Simulation summary

Formula & Space group & Case & Theory & Remark & Result \\
\hline
O9Ta2Te2 & P21/c & Sb substituting for Te (Sb(Te)), lattice site 4e (0.13, 0.64, 0.82), growth environment where the defect forms most readily & r2SCAN with HSE06 band edges & - & formation energy E_f of the defect with charge +1 for a Fermi level at the top of the valence band 0.92 eV; formation energy E_f of the defect with charge 0 for a Fermi level at the top of the valence band 1.76 eV; formation energy E_f of the defect with charge -1 for a Fermi level at the top of the valence band 3.10 eV \\
ordered Ga0.75Al0.25N & Pm & Mg substituting for Al (Mg(Al)), defect formation energy minimized over growth conditions & r2SCAN with HSE06 band edges & further charges may be stable & formation energy E_f of the defect with charge 0 for a Fermi level at the top of the valence band 2.12 eV; formation energy E_f of the defect with charge -1 for a Fermi level at the top of the valence band 2.61 eV \\
O24P6Ti3W & R3 & Ti vacancy (V(Ti)), 3a site at x = 0, y = 0, z = 0.22, growth conditions giving the lowest defect formation energy & r2SCAN with HSE06 band edges & further charges may be stable & formation energy E_f of the defect with charge +4 for a Fermi level at the top of the valence band 5.98 eV; formation energy E_f of the defect with charge +3 for a Fermi level at the top of the valence band 5.92 eV; formation energy E_f of the defect with charge +2 for a Fermi level at the top of the valence band 7.06 eV; formation energy E_f of the defect with charge +1 for a Fermi level at the top of the valence band 8.24 eV; formation energy E_f of the defect with charge 0 for a Fermi level at the top of the valence band 9.67 eV; formation energy E_f of the defect with charge -1 for a Fermi level at the top of the valence band 11.22 eV \\
Ba3F3N & P21/m & O substituting for N (O(N)), reservoirs: phases into which the host would decompose & r2SCAN with HSE06 band edges & further charges may be stable & formation energy E_f of the defect with charge +1 for a Fermi level at the top of the valence band -1.29 eV; formation energy E_f of the defect with charge 0 for a Fermi level at the top of the valence band 0.97 eV \\
HgMg2Se4Zn & I-42m & Fe substituting for Mg (Fe(Mg)), defect formation energy minimized over growth conditions & r2SCAN+rVV10 with HSE06 band edges & - & formation energy E_f of the defect with charge +1 for a Fermi level at the top of the valence band -0.78 eV; formation energy E_f of the defect with charge 0 for a Fermi level at the top of the valence band 0.28 eV; formation energy E_f of the defect with charge -1 for a Fermi level at the top of the valence band 2.76 eV \\
OS2Y2 & P21/c & interstitial H (H(i)), defect formation energy minimized over growth conditions & r2SCAN with HSE06 band edges & - & formation energy E_f of the defect with charge +1 for a Fermi level at the top of the valence band -0.05 eV; formation energy E_f of the defect with charge 0 for a Fermi level at the top of the valence band 2.70 eV; formation energy E_f of the defect with charge -1 for a Fermi level at the top of the valence band 3.90 eV \\
Al2Mg2Se5 & P-3m1 & Sc substituting for Mg (Sc(Mg)), defect formation energy minimized over growth conditions & r2SCAN+rVV10 with HSE06 band edges & - & formation energy E_f of the defect with charge +1 for a Fermi level at the top of the valence band -1.60 eV \\
Mg3P8Si6 & P4332 & interstitial H (H(i)), defect formation energy minimized over growth conditions & r2SCAN with HSE06 band edges & - & formation energy E_f of the defect with charge +1 for a Fermi level at the top of the valence band -0.19 eV; formation energy E_f of the defect with charge 0 for a Fermi level at the top of the valence band 2.34 eV; formation energy E_f of the defect with charge -1 for a Fermi level at the top of the valence band 3.48 eV \\
BaSr2O3 & P-3m1 & interstitial Sr, in the growth that favours it most & r2SCAN with HSE06 band edges & further charges may be stable & formation energy E_f of the defect with charge 0 for a Fermi level at the top of the valence band 6.13 eV \\
ordered In0.75Al0.25P & P-43m & P vacancy (V(P)), defect formation energy minimized over growth conditions & r2SCAN with HSE06 band edges & further charges may be stable & formation energy E_f of the defect with charge +3 for a Fermi level at the top of the valence band 0.89 eV; formation energy E_f of the defect with charge +2 for a Fermi level at the top of the valence band 1.26 eV; formation energy E_f of the defect with charge +1 for a Fermi level at the top of the valence band 1.34 eV; formation energy E_f of the defect with charge 0 for a Fermi level at the top of the valence band 2.58 eV; formation energy E_f of the defect with charge -1 for a Fermi level at the top of the valence band 3.81 eV; formation energy E_f of the defect with charge -2 for a Fermi level at the top of the valence band 5.95 eV \\
hexagonal barium metatitanate & P63/mmc & interstitial O (O(i)), defect formation energy minimized over growth conditions & r2SCAN with HSE06 band edges & further charges may be stable; The perfect crystal gains by a distortion that a defect or a carrier set off in another calculation, so it is probably unstable at 0 K, and these numbers are for the undistorted form & formation energy E_f of the defect with charge 0 for a Fermi level at the top of the valence band 2.77 eV; formation energy E_f of the defect with charge -1 for a Fermi level at the top of the valence band 5.44 eV; formation energy E_f of the defect with charge -2 for a Fermi level at the top of the valence band 7.15 eV \\
caesium hexachlorogermanate (Cs2GeCl6) & Fm-3m & As substituting for Ge (As(Ge)), defect formation energy minimized over growth conditions & r2SCAN+rVV10 with HSE06 band edges & - & formation energy E_f of the defect with charge +1 for a Fermi level at the top of the valence band -0.53 eV; formation energy E_f of the defect with charge 0 for a Fermi level at the top of the valence band 0.73 eV; formation energy E_f of the defect with charge -1 for a Fermi level at the top of the valence band 2.96 eV \\
Cd2SnSiAs4 & I-4 & P on Si's site, in the growth that favours it most & r2SCAN+rVV10 with HSE06 band edges & - & formation energy E_f of the defect with charge +1 for a Fermi level at the top of the valence band 0.33 eV; formation energy E_f of the defect with charge 0 for a Fermi level at the top of the valence band 1.24 eV; formation energy E_f of the defect with charge -1 for a Fermi level at the top of the valence band 2.57 eV \\
B2O5Pb2 & P1 & interstitial Pb (Pb(i)), defect formation energy minimized over growth conditions & r2SCAN with HSE06 band edges & further charges may be stable & formation energy E_f of the defect with charge +2 for a Fermi level at the top of the valence band -2.41 eV; formation energy E_f of the defect with charge +1 for a Fermi level at the top of the valence band -0.24 eV; formation energy E_f of the defect with charge 0 for a Fermi level at the top of the valence band 2.38 eV \\
GaS6Y3 & Cmc21 & Si substituting for Ga (Si(Ga)), defect formation energy minimized over growth conditions & r2SCAN with HSE06 band edges & - & formation energy E_f of the defect with charge +1 for a Fermi level at the top of the valence band -1.60 eV; formation energy E_f of the defect with charge -1 for a Fermi level at the top of the valence band 3.82 eV \\
AlAsCdSe & R3m & interstitial H (H(i)), defect formation energy minimized over growth conditions & r2SCAN+rVV10 with HSE06 band edges & - & formation energy E_f of the defect with charge +1 for a Fermi level at the top of the valence band 0.61 eV; formation energy E_f of the defect with charge 0 for a Fermi level at the top of the valence band 2.54 eV; formation energy E_f of the defect with charge -1 for a Fermi level at the top of the valence band 3.17 eV \\
Al14Mg3O24 & Cm & Mg vacancy (V(Mg)), 2a site at x = 0.51, y = 0, z = 0.76, growth conditions giving the lowest defect formation energy & r2SCAN with HSE06 band edges & - & formation energy E_f of the defect with charge +2 for a Fermi level at the top of the valence band 3.20 eV; formation energy E_f of the defect with charge +1 for a Fermi level at the top of the valence band 4.07 eV; formation energy E_f of the defect with charge 0 for a Fermi level at the top of the valence band 4.62 eV; formation energy E_f of the defect with charge -1 for a Fermi level at the top of the valence band 5.07 eV; formation energy E_f of the defect with charge -2 for a Fermi level at the top of the valence band 7.14 eV \\
scheelite calcium wolframate & - & interstitial W (W(i)), defect formation energy minimized over growth conditions & r2SCAN with HSE06 band edges & further charges may be stable & formation energy E_f of the defect with charge +4 for a Fermi level at the top of the valence band -7.44 eV; formation energy E_f of the defect with charge +3 for a Fermi level at the top of the valence band -5.35 eV; formation energy E_f of the defect with charge +2 for a Fermi level at the top of the valence band -3.03 eV; formation energy E_f of the defect with charge 0 for a Fermi level at the top of the valence band 4.31 eV \\
InIrMgZr & F-43m & Zr vacancy (V(Zr)), defect formation energy minimized over growth conditions & r2SCAN with HSE06 band edges & further charges may be stable & formation energy E_f of the defect with charge -4 for a Fermi level at the top of the valence band 1.12 eV \\
SrCu2O4 & I41/a & Y on Sr's site, in equilibrium with the phases into which the crystal would decompose & r2SCAN with HSE06 band edges & further charges may be stable & formation energy E_f of the defect with charge +1 for a Fermi level at the top of the valence band -1.74 eV \\
As2GeO4 & P21/c & Al substituting for Ge (Al(Ge)), defect formation energy minimized over growth conditions & r2SCAN with HSE06 band edges & - & formation energy E_f of the defect with charge 0 for a Fermi level at the top of the valence band 1.83 eV; formation energy E_f of the defect with charge -1 for a Fermi level at the top of the valence band 5.93 eV \\
AgGeP3Si & Cm & Al substituting for Ge (Al(Ge)), defect formation energy minimized over growth conditions & r2SCAN with HSE06 band edges & Its formation energy is below zero at every Fermi level, so either the crystal takes up this defect in bulk, or a competing phase that would limit it isn't listed & formation energy E_f of the defect with charge 0 for a Fermi level at the top of the valence band -0.16 eV; formation energy E_f of the defect with charge -1 for a Fermi level at the top of the valence band -0.11 eV \\
SrTiO3 & Imma & interstitial O, in the growth that favours it most & r2SCAN with HSE06 band edges & further charges may be stable; By its imaginary polar vibration the perfect crystal would distort at 0 K, and these numbers are for the undistorted form & formation energy E_f of the defect with charge 0 for a Fermi level at the top of the valence band 2.83 eV; formation energy E_f of the defect with charge -1 for a Fermi level at the top of the valence band 5.27 eV; formation energy E_f of the defect with charge -2 for a Fermi level at the top of the valence band 7.07 eV \\
orthorhombic lithium selenoindate & - & interstitial In (In(i)), defect formation energy minimized over growth conditions & r2SCAN+rVV10 with HSE06 band edges & - & formation energy E_f of the defect with charge +1 for a Fermi level at the top of the valence band 0.00 eV; formation energy E_f of the defect with charge 0 for a Fermi level at the top of the valence band 2.58 eV; formation energy E_f of the defect with charge -1 for a Fermi level at the top of the valence band 4.70 eV \\